First-principles data

Cu₃KRb₂P₂ [R3̄m, #166]
functional: r2SCAN
unit cell volume (hexagonal axes): 604.2 Å³
number of atoms in the cell: 24
volume per atom: 25.18 Å³

calcite (CaCO₃)
functional: PET-OMat-S (machine-learned potential)
unit cell volume (hexagonal axes, Z = 6): 381.3 Å³

Ti4NiAg5 [P4/mmm]
functional: r2SCAN
unit cell volume: 164.2 Å³
number of atoms in the cell: 10

NiNaIO₆ [P312, #149]
functional: r²SCAN+U+rVV10
unit cell volume (Z = 1): 106.8 Å³

HfWNbC₃ [P3m1, #156]
functional: rev-vdW-DF2
unit cell volume (6 atoms): 84.38 Å³
volume per atom: 14.06 Å³

Al₂MoNb [P4mm, #99]
functional: PBEsol
unit cell volume: 63.97 Å³
number of formula units Z: 1
volume per atom: 15.99 Å³

PtCrF₆ [P1̄, #2]
functional: HSE06
unit cell volume: 102.7 Å³
number of formula units Z: 1

Sc₃As₂S [P3̄m1, #164]
functional: PET-OMAD-S (machine-learned potential)
unit cell volume: 113.6 Å³
number of formula units Z: 1
volume per atom: 18.93 Å³

TlLi₂AsSe₄ [I4̄2m, #121]
functional: AM05
unit cell volume (Z = 2): 401.8 Å³
volume per atom: 25.11 Å³

Mn₃Sm₂Sb₄S₁₂ [C2/m, #12]
functional: PBE0
unit cell volume (Z = 2): 936.6 Å³

Ti₂K₂O₅ [C2/m, #12]
functional: r²SCAN+rVV10
unit cell volume (Z = 2): 276.1 Å³
volume per atom: 15.34 Å³

Ge2SiN4 [Pm]
functional: PBEsol
unit cell volume (14 atoms): 167.5 Å³

Mn₂TmB₂C [I4/mmm, #139]
functional: SevenNet-l3i5 (machine-learned potential)
remark: doubtful: it relaxed to a cell whose proportions differ from the given one's by over 8%
unit cell volume (12 atoms): 131.8 Å³

In₂AlN₂P [P3m1, #156]
functional: PBEsol
unit cell volume (Z = 1): 98.71 Å³
volume per atom: 16.45 Å³

CuPt-ordered GaInP₂
functional: BEEF-vdW
unit cell volume (hexagonal axes): 286.2 Å³
number of formula units Z: 3

Y3Mg4Au4 [Immm]
functional: r2SCAN
unit cell volume: 490.2 Å³
number of formula units Z: 2

MoHfTe₄ [Pmn2₁, #31]
functional: PBE+D3(BJ)
unit cell volume (12 atoms): 308.7 Å³

SnInAg [F4̄3m, #216]
functional: HSE06
unit cell volume (12 atoms): 298.4 Å³

GaHg₂CuTe₂S₂ [C2, #5]
functional: r2SCAN
unit cell volume (16 atoms): 421.7 Å³

Ga₂ZnLi [P2/m, #10]
functional: MACE-MPA-0 (machine-learned potential)
unit cell volume: 192.0 Å³
number of formula units Z: 3

AgC₆F₅ [Cmcm, #63]
functional: PET-MAD-S 1.6+D3(BJ) (machine-learned potential)
unit cell volume: 612.9 Å³
number of formula units Z: 4

Cu2SnS3 [Cc]
functional: PBEsol
unit cell volume (24 atoms): 480.7 Å³

Ti₂N₂F [C2/c, #15]
functional: r2SCAN
unit cell volume: 219.8 Å³
number of formula units Z: 4

CoZnRb₂Cl₆ [P3̄m1, #164]
functional: PBEsol
unit cell volume (Z = 1): 245.9 Å³
volume per atom: 24.59 Å³